AlGa2Te3 (#12), 300 K; r2SCAN+rVV10; phonon thermal conductivity along the a axis 2.0 W/m-K; lattice thermal conductivity along [010] 10 W/m-K; c-axis lattice thermal conductivity 2.5 W/m-K
MoSSe3W (#156), 600 K; r2SCAN+rVV10; lattice contribution to the thermal conductivity 22 W/m-K; lattice thermal conductivity without isotope scattering 24 W/m-K; κ_lat (grain size 100 nm) 12 W/m-K; phonon thermal diffusivity 11 mm²/s; volumetric heat capacity at constant volume 2.02 MJ/(m³ K); heat-capacity-weighted anharmonic phonon linewidth as a percentage of frequency 0.53
As2Fe2H2O10Pb (#12), 300 K; r2SCAN+U; lattice contribution to the thermal conductivity 2.1 W/m-K; lattice thermal conductivity without isotope scattering 2.1 W/m-K; κ_lat (grain size 100 nm) 1.7 W/m-K; phonon thermal diffusivity 0.84 mm²/s; volumetric heat capacity at constant volume 2.47 MJ/(m³ K)
GeO4Ti (#119), 600 K; r2SCAN; phonon thermal conductivity along the a axis 11 W/m-K; lattice thermal conductivity along [010] 11 W/m-K; c-axis lattice thermal conductivity 7.7 W/m-K
GaPS2Se2 (#1), 300 K; r2SCAN+rVV10; phonon thermal conductivity along the a axis 4.8 W/m-K; lattice thermal conductivity along [010] 4.6 W/m-K; c-axis lattice thermal conductivity 5.9 W/m-K
HfZr2Ni4Bi2Sb2 (I-42m), at 600 K; r2SCAN; lattice contribution to the thermal conductivity 3.0 W/m-K; lattice thermal conductivity without isotope scattering 3.0 W/m-K; κ_lat (grain size 100 nm) 2.0 W/m-K; phonon thermal diffusivity 1.5 mm²/s; volumetric heat capacity at constant volume 1.97 MJ/(m³ K); heat-capacity-weighted anharmonic phonon linewidth as a percentage of frequency 1.6
D019 Ir3Mo, 600 K; r2SCAN (remark: metallic, and in good metals electrons carry most of the heat; by r2SCAN, their part is 50 W/(m K) at 300 K; the lattice part leaves out scattering by electrons, so may be too high); lattice contribution to the thermal conductivity 7.1 W/m-K; lattice thermal conductivity without isotope scattering 7.3 W/m-K; κ_lat (grain size 100 nm) 5.8 W/m-K; phonon thermal diffusivity 2.5 mm²/s; volumetric heat capacity at constant volume 2.84 MJ/(m³ K); heat-capacity-weighted anharmonic phonon linewidth as a percentage of frequency 0.73
Ni2PdF6 (P-31m), at 300 K; r2SCAN+U; lattice contribution to the thermal conductivity 9.9 W/m-K; lattice thermal conductivity without isotope scattering 10 W/m-K; κ_lat (grain size 100 nm) 6.4 W/m-K; phonon thermal diffusivity 3.4 mm²/s; volumetric heat capacity at constant volume 2.94 MJ/(m³ K); heat-capacity-weighted anharmonic phonon linewidth as a percentage of frequency 1.4
NiSn(PO4)2 (P21/m), at 300 K; r2SCAN+U; phonon thermal conductivity along the a axis 7.8 W/m-K; lattice thermal conductivity along [010] 8.0 W/m-K; c-axis lattice thermal conductivity 6.3 W/m-K
CuLu3O6 (#2), 300 K; r2SCAN; phonon thermal conductivity along the a axis 8.7 W/m-K; lattice thermal conductivity along [010] 7.1 W/m-K; c-axis lattice thermal conductivity 6.4 W/m-K
Ca2SSe (#166), 300 K; r2SCAN; lattice contribution to the thermal conductivity 9.9 W/m-K; lattice thermal conductivity without isotope scattering 11 W/m-K; κ_lat (grain size 100 nm) 6.8 W/m-K; phonon thermal diffusivity 6.3 mm²/s; volumetric heat capacity at constant volume 1.58 MJ/(m³ K); heat-capacity-weighted anharmonic phonon linewidth as a percentage of frequency 0.84
AsBaF5 (#2), 300 K; r2SCAN; phonon thermal conductivity along the a axis 1.1 W/m-K; lattice thermal conductivity along [010] 1.0 W/m-K; c-axis lattice thermal conductivity 1.2 W/m-K
AsGaGeSe (#156), 300 K; r2SCAN+rVV10; lattice contribution to the thermal conductivity 18 W/m-K; lattice thermal conductivity without isotope scattering 19 W/m-K; κ_lat (grain size 100 nm) 8.6 W/m-K; phonon thermal diffusivity 11 mm²/s; volumetric heat capacity at constant volume 1.59 MJ/(m³ K); heat-capacity-weighted anharmonic phonon linewidth as a percentage of frequency 0.59
type-I clathrate Si (Pm-3n), at 600 K; r2SCAN; lattice contribution to the thermal conductivity 27 W/m-K; lattice thermal conductivity without isotope scattering 27 W/m-K; κ_lat (grain size 100 nm) 7.6 W/m-K; phonon thermal diffusivity 16 mm²/s; volumetric heat capacity at constant volume 1.70 MJ/(m³ K); heat-capacity-weighted anharmonic phonon linewidth as a percentage of frequency 0.70
Al3InP4 (#215), 600 K; r2SCAN; lattice contribution to the thermal conductivity 15 W/m-K; lattice thermal conductivity without isotope scattering 15 W/m-K; κ_lat (grain size 100 nm) 8.3 W/m-K; phonon thermal diffusivity 8.5 mm²/s; volumetric heat capacity at constant volume 1.82 MJ/(m³ K); heat-capacity-weighted anharmonic phonon linewidth as a percentage of frequency 0.96
Ba2GaGeN (#11), 600 K; r2SCAN+rVV10; phonon thermal conductivity along the a axis 1.2 W/m-K; lattice thermal conductivity along [010] 1.9 W/m-K; c-axis lattice thermal conductivity 1.0 W/m-K
BiGaNi2Ti2 (#122), 600 K; r2SCAN; phonon thermal conductivity along the a axis 4.4 W/m-K; lattice thermal conductivity along [010] 4.4 W/m-K; c-axis lattice thermal conductivity 3.8 W/m-K
Ge2Se3Sn (#156), 300 K; r2SCAN+rVV10; lattice contribution to the thermal conductivity 1.5 W/m-K; lattice thermal conductivity without isotope scattering 1.5 W/m-K; κ_lat (grain size 100 nm) 1.3 W/m-K; phonon thermal diffusivity 0.87 mm²/s; volumetric heat capacity at constant volume 1.66 MJ/(m³ K); heat-capacity-weighted anharmonic phonon linewidth as a percentage of frequency 5.0
diplatinum silicide (#139), 600 K; r2SCAN (remark: metallic, and in good metals electrons carry most of the heat; by r2SCAN, their part is 170 W/(m K) at 300 K; the lattice part leaves out scattering by electrons, so may be too high); phonon thermal conductivity along the a axis 9.8 W/m-K; lattice thermal conductivity along [010] 9.8 W/m-K; c-axis lattice thermal conductivity 3.7 W/m-K
CuIn2PSe2 (#119), 600 K; r2SCAN+rVV10; lattice contribution to the thermal conductivity 3.9 W/m-K; lattice thermal conductivity without isotope scattering 3.9 W/m-K; κ_lat (grain size 100 nm) 2.1 W/m-K; phonon thermal diffusivity 2.3 mm²/s; volumetric heat capacity at constant volume 1.65 MJ/(m³ K); heat-capacity-weighted anharmonic phonon linewidth as a percentage of frequency 6.9
BaO3 (#41), 300 K; r2SCAN; lattice contribution to the thermal conductivity 2.0 W/m-K; lattice thermal conductivity without isotope scattering 2.0 W/m-K; κ_lat (grain size 100 nm) 1.6 W/m-K; phonon thermal diffusivity 1.0 mm²/s; volumetric heat capacity at constant volume 2.00 MJ/(m³ K)
corundum-type Co4Nb2O9, 600 K; r2SCAN+U; phonon thermal conductivity along the a axis 2.6 W/m-K; lattice thermal conductivity along [010] 2.6 W/m-K; c-axis lattice thermal conductivity 2.5 W/m-K
HfLa2O5 (#15), 300 K; r2SCAN; lattice contribution to the thermal conductivity 2.8 W/m-K; lattice thermal conductivity without isotope scattering 2.8 W/m-K; κ_lat (grain size 100 nm) 2.2 W/m-K; phonon thermal diffusivity 1.2 mm²/s; volumetric heat capacity at constant volume 2.25 MJ/(m³ K); heat-capacity-weighted anharmonic phonon linewidth as a percentage of frequency 4.1
Bi2FeHf2Ni (#122), 300 K; r2SCAN; phonon thermal conductivity along the a axis 16 W/m-K; lattice thermal conductivity along [010] 16 W/m-K; c-axis lattice thermal conductivity 16 W/m-K